DFT results

* Zr4InAlC2 (space group P-6m2): r²SCAN intensity reflection coefficient at 450 nm 46 %, intensity reflection coefficient at 550 nm 45 %, intensity reflection coefficient at 633 nm 49 %, intensity reflection coefficient at 650 nm 50 %